DFT results

Hf4C3N in Cmmm; DFT (PBEsol); lowest optical phonon at the zone centre (negative if imaginary) 123.3 cm⁻¹; electron-phonon coupling constant λ 0.318; electrons' mean free path at 300 K 13.40 nm